Simulation summary

## MoO2 (molybdenum dioxide) (Fm-3m)
TASK results
highest spin magnetic moment among all atomic sites: 1.958 μB